Computed values

Sr$_{3}$Y$_{2}$Sb$_{4}$ in P1
functional: r2SCAN+rVV10
magnetic moment: 0.00 μB/atom

BaBe$_{2}$(BO$_{3}$)F$_{3}$ in P6$_{3}$
functional: DFT (r2SCAN)
electron mass (in the ab plane): 0.79 m_e
electron mass (along c): 0.43 m_e

GeAs$_{4}$Te$_{7}$ in P$\bar{3}$m1
functional: r2SCAN+rVV10
mean Bader charge (Ge): 0.41 e
mean Bader charge (As): 0.19 e
mean Bader charge (Te): -0.17 e

Ta$_{3}$Ir$_{4}$Ga in Pmmm
functional: DFT (r2SCAN)
electrons per atom (filled shells, Ta 5d): 3.9
band centre from the Fermi level (filled shells, Ta 5d): -3.24 eV
electrons per atom (filled shells, Ir 5d): 7.9
band centre from the Fermi level (filled shells, Ir 5d): -3.51 eV
electrons per atom (filled shells, Ga 4s): 1.1
band centre from the Fermi level (filled shells, Ga 4s): -7.91 eV

NbW$_{2}$MoS$_{8}$ in P3m1, uniaxial [1$\bar{1}$00] strain of -1.2%
functional: GFN1-xTB (tight binding)
remark: doubtful: it relaxed to a cell whose proportions differ from the given one's by over 8%
volume: 16.9 Å³/atom

Pt$_{3}$Cu$_{3}$Zn$_{2}$ in Pmmm
functional: DFT (r2SCAN)
mean interband ε2 from 800 to 2500 nm: 31

HgTe in P3$_{2}$21, Te-on-Hg antisite
functional: r2SCAN+rVV10 with HSE06 band edges
remark: further charges may be stable
transition level above valence band (0/-2): 0.61 eV
transition level below conduction band (0/-2): 0.34 eV

Si$_{2}$BAs in I$\bar{4}$2d
functional: HSE06 with spin–orbit coupling
undoped Seebeck coefficient (a, 300 K): -359 μV/K
undoped Seebeck coefficient (a, 600 K): -184 μV/K
undoped Seebeck coefficient (a, 900 K): -116 μV/K
undoped Seebeck coefficient (c, 300 K): 941 μV/K
undoped Seebeck coefficient (c, 600 K): 554 μV/K
undoped Seebeck coefficient (c, 900 K): 430 μV/K